First-principles data

Compound  Space group  Case  Functional  Remark  Result
La₂Pd₂SiAs  P-6m2, hexagonal  -  GGA-PBEsol  -  intrinsic resistivity at 300 K 72.4 μΩ·cm
HfZrO4  Pc  W on Hf's site next to a vacancy of O, an ordered alloy  HSE  -  Eb ((W(Hf)–v(O))⁺⁴ from W(Hf)⁺² + v(O)⁺², isolated defects minus complex) 0.18 eV; Eb ((W(Hf)–v(O))⁺³ from W(Hf)⁺¹ + v(O)⁺², isolated defects minus complex) 0.25 eV; Eb ((W(Hf)–v(O))⁺² from W(Hf)⁰ + v(O)⁺², isolated defects minus complex) 0.44 eV; Eb ((W(Hf)–v(O))⁺¹ from W(Hf)⁰ + v(O)⁺¹, isolated defects minus complex) 0.79 eV; Eb ((W(Hf)–v(O))⁰ from W(Hf)⁰ + v(O)⁰, isolated defects minus complex) 0.87 eV; Eb ((W(Hf)–v(O))⁻² from W(Hf)⁻² + v(O)⁰, isolated defects minus complex) 1.53 eV
TiTa₃B₈  P6/mmm, hexagonal  -  r²SCAN  -  width of the photon-energy range with hyperbolic dispersion 0.00 eV; absorptive part ε2 of the interband dielectric function averaged from 800 to 2500 nm 35
MgPtP  P-6m2, hexagonal  -  SCAN  -  volume 16.7 Å³/atom
Mg3Zn3S2Te4  P3m1  on the lattice of Cd3Zn3S2Te4  r²SCAN  -  lowest optical-branch frequency at the BZ center (negative for an imaginary mode) 26.90 1/cm
I4/mmm Hf3Te2(001) on Fd-3m La2Zr2O7(110)  -  -  r2SCAN+rVV10  this method failed a lab check: work of separation  work of separation 0.29 J m⁻²
τ-Ti₂Co₂₁B₆  -  -  r2SCAN+SOC  -  orbital moment μL of Ti for spins parallel to the a axis -0.010 Bohr magnetons
Ba₂CaMgCd₂Bi₂As₂  Cm, monoclinic  -  HSE  -  E_f -0.84 eV/atom
MnAu₂F₈  P-1, triclinic  -  r2SCAN+U+rVV10  -  average electron effective mass 3.60 m0
Ba10(PO4)6S  P-3  -  r²SCAN  -  rms vibrational amplitude of barium along a single axis at T = 0 K 0.039 Å; rms vibrational amplitude of phosphorus along a single axis at T = 0 K 0.043 Å; rms vibrational amplitude of oxygen along a single axis at T = 0 K 0.066 Å; rms vibrational amplitude of sulfur along a single axis at T = 0 K 0.056 Å
CaInGa₂  P4/mmm, tetragonal  -  r²SCAN  -  Ca 3d PDOS at EF (states/eV/Ca atom) 0.35; In 5s PDOS at EF (states/eV/In atom) 0.062; In 5p PDOS at EF (states/eV/In atom) 0.26; Ga 4s PDOS at EF (states/eV/Ga atom) 0.080; Ga 4p PDOS at EF (states/eV/Ga atom) 0.32
P4₂/nmc ZrO₂(101)/P6₃/mmc GaS(0001) interface  -  -  r2SCAN+rVV10 with HSE06 band edges  -  ΔEv (ZrO₂ relative to GaS) -1.60 eV; ΔEc (ZrO₂ relative to GaS) 1.81 eV
sulvanite-type Cu₃TaS₄  P-43m, cubic  Cl substitutional on S, Δμ at the growth limit of lowest defect ΔHf  r2SCAN with HSE06 band edges  -  formation energy with the Fermi level at midgap 1.40 eV
glassy Ni₅₅Hf₂₅Zr₂₀  -  -  r²SCAN  a learned potential made the glass  harmonic cV at 500 K 0.257 J g⁻¹ K⁻¹; harmonic cV at 600 K 0.259 J g⁻¹ K⁻¹
BaGa₂Sn₃  P6/mmm, hexagonal  -  r²SCAN  -  unscreened Drude plasma energy 6.25 eV; minimum principal-axis bare plasma energy ħω_p,min 4.83 eV; energy of the lowest-lying plasmon 11.57 eV; localized surface plasmon resonance quality factor −ε1/ε2 at 633 nm 1.1; fraction of incident sunlight absorbed by an opaque specimen 21 %; VLT (10 nm film) 20 %
NH₄Zn₄(NH₃)(PO₄)₃  P-1, triclinic  -  r²SCAN  -  per-atom electron population of the occupied N(2p) states 4.3; centre of gravity of the occupied N 2p states with respect to the top of the valence band -6.29 eV; per-atom electron population of the occupied H(1s) states 0.4; centre of gravity of the occupied H 1s states with respect to the top of the valence band -6.90 eV